{"compound": "ScHfCu6", "space_group": "Pmm2, No. 25", "method": "r2SCAN", "interband ε2 (0.5 eV)": 78, "interband ε2 (0.75 eV)": 41, "interband ε2 (1 eV)": 28, "interband ε2 (1.25 eV)": 19, "interband ε2 (1.5 eV)": 16, "interband ε2 (2 eV)": 13}
{"compound": "Sc2Pt2Ga3Sn", "space_group": "Cm, No. 8", "method": "r2SCAN", "interband ε2 (0.5 eV)": 37, "interband ε2 (0.75 eV)": 23, "interband ε2 (1 eV)": 24, "interband ε2 (1.25 eV)": 28, "interband ε2 (1.5 eV)": 28, "interband ε2 (2 eV)": 24}
{"compound": "BaHfSe3", "space_group": "C2221, No. 20", "method": "r²SCAN+rVV10", "interband ε2 (3 eV)": 7.6, "interband ε2 (5 eV)": 9.3}
{"compound": "NdPtAl", "space_group": "Pnma, No. 62", "method": "r2SCAN", "interband ε2 (0.5 eV)": 60, "interband ε2 (0.75 eV)": 58, "interband ε2 (1 eV)": 46, "interband ε2 (1.25 eV)": 37, "interband ε2 (1.5 eV)": 25, "interband ε2 (2 eV)": 16}
{"compound": "CaCu4Ga6", "space_group": "P-6m2, No. 187", "method": "r2SCAN", "interband ε2 (3 eV)": 13, "interband ε2 (5 eV)": 5.9}
{"compound": "SrCa2Ga3", "space_group": "Cmmm", "method": "r2SCAN", "interband ε2 (3 eV)": 7.7, "interband ε2 (5 eV)": 4.3}
{"compound": "Ca2Pd6Sn", "space_group": "P-3m1, No. 164", "method": "r2SCAN", "interband ε2 (0.5 eV)": 43, "interband ε2 (0.75 eV)": 56, "interband ε2 (1 eV)": 30, "interband ε2 (1.25 eV)": 19, "interband ε2 (1.5 eV)": 18, "interband ε2 (2 eV)": 16}
{"compound": "MgAg3Au", "space_group": "Cmcm", "method": "r2SCAN", "interband ε2 (3 eV)": 3.6, "interband ε2 (5 eV)": 3.9}